First-principles data

* triclinic InP2S6Tl (P-1, no. 2): r2SCAN+rVV10 unit-cell volume 472.0 Å³, number of formula units Z 2, volume per atom 23.60 Å³
* tetragonal AgGa5Zr (P4/mmm, no. 123): PET-OMat-S (machine-learned potential) conventional cell volume 131.2 Å³, number of atoms in the cell 7
* tetragonal BiCeHf6O32Si8 (I-4, no. 82): DFT (r2SCAN) cell volume V (Z = 2) 967.7 Å³
* Sr2Rh4IrSb3 (P-4m2): DFT (r2SCAN) cell volume 211.4 Å³, number of atoms in the cell 10
* rhombohedral Br3NaSr (R-3, no. 148): r2SCAN+rVV10 conventional cell volume (hexagonal axes) 996.6 Å³, number of atoms in the cell 30, volume per atom 33.22 Å³
* orthorhombic VW3 (Cmmm, no. 65): DFT-PBE unit cell volume (Z = 2) 123.5 Å³
* monoclinic Ag2GeHgSe3Te (Cm, no. 8): DFT (r2SCAN) cell volume V (Z = 2) 445.4 Å³
* trigonal BeTe (P-3m1, no. 164): MACE-MPA-0+D3(BJ) (machine-learned potential) conventional cell volume 93.89 Å³, number of formula units Z 2, volume per atom 23.47 Å³